First-principles data

With r²SCAN+rVV10, we obtain for I4/mcm BaTe2(101) on P21/m HfSe3(101) a work of separation (WoS) of 0.57 J/m², a shortest interatomic distance across the interface of 3.08 Å and a potential step due to the interface dipole of -0.77 eV.
With r²SCAN+rVV10, we obtain for P42/nmc ZrO2(001) on Ibam Ba2ZnSb2(010) a work of separation (WoS) of 0.82 J/m², a shortest interatomic distance across the interface of 2.73 Å and a potential step due to the interface dipole of 1.38 eV.
Calculations on the AuSn(10-11) (P63/mmc)/TiN(100) (Fm-3m) interface with r²SCAN+rVV10 yield a work of separation (WoS) of 1.14 J/m² and a shortest interatomic distance across the interface of 2.35 Å.
Calculations on the TiN(001)/Si-ended X1 oxyorthosilicate-structured La2SiO5(010) interface with r²SCAN+rVV10 (remark: this method failed a lab check: a work of adhesion's change between two substrates) yield an interfacial cleavage energy of 1.09 J/m², a work of adhesion (limited to the metal's work of cohesion) of 1.09 J/m² and a wetting angle θ of 113 degrees.
Calculations on the AgScO2(0001) (R-3m)/WSe2(0001) (P63/mmc) interface with r²SCAN+rVV10 yield a work of separation (WoS) of 0.849 J/m², a shortest interatomic distance across the interface of 2.47 Å and a potential step due to the interface dipole of -0.00279 eV.
Calculations on I4/mmm HfH2(112) on R-3 TiNb3O6(11-20) with r²SCAN+rVV10 (remark: this method failed a lab check: work of separation) yield a work of separation (WoS) of 1.34 J/m².
Calculations on Fm-3m NiSi2(110) on I4/mmm Ba2HfS4(001) with r²SCAN+rVV10 (remark: this method failed a lab check: work of separation) yield a work of separation (WoS) of 0.581 J/m².
With r²SCAN+rVV10, we obtain for the RbSmSe2(10-14) (R-3m)/CuInTe2(110) (I-42d) interface a work of separation (WoS) of 0.44 J/m², a shortest interatomic distance across the interface of 2.44 Å and a potential step due to the interface dipole of -1.15 eV.